r²SCAN+rVV10 run on SiAs2 (P3) finished: unit cell volume (Z = 8) = 541.0 Å³, volume per atom = 22.54 Å³
GGA-PBE run on ordered W0.5Mo0.5 (Cmmm, no. 65) finished: unit cell volume (4 atoms) = 64.17 Å³, volume per atom = 16.04 Å³
EAM (force field) run on Mg2PtAl (P63/mmc, no. 194) finished: unit cell volume = 160.8 Å³, number of atoms in the cell = 8
r²SCAN+rVV10 run on TlCrTe2 (P-3m1, no. 164) finished: unit cell volume (Z = 1) = 113.7 Å³
PET-MAD-S 1.6 (machine-learned potential) run on MoTiN2 (P-6m2, no. 187) finished: unit cell volume = 38.44 Å³, number of formula units Z = 1
PBE+SOC run on NaBrF2 (R-3m, no. 166) finished: unit cell volume (hexagonal axes) = 234.2 Å³, number of atoms in the cell = 12
EAM (force field) run on PtAgCu3 (Cm, no. 8) finished: unit cell volume = 133.1 Å³, number of formula units Z = 2
OFR2 run on Ca2SnSe3 (P-3m1, no. 164) finished: unit cell volume = 155.9 Å³, number of atoms in the cell = 6
r²SCAN+rVV10 run on Ca5GaBr5 (C2/m, no. 12) finished: unit cell volume = 678.0 Å³, number of formula units Z = 2
GGA-PBEsol run on MoSi3C4 (P3m1, no. 156) finished: unit cell volume = 87.21 Å³, number of atoms in the cell = 8, volume per atom = 10.90 Å³
PET-OMAD-S (machine-learned potential) run on KLuAg8Sb4 (C2/m, no. 12) finished: unit cell volume = 600.5 Å³, number of atoms in the cell = 28
GGA-PBE run on TaMoN2 (Pmm2, no. 25) finished: unit cell volume (4 atoms) = 42.22 Å³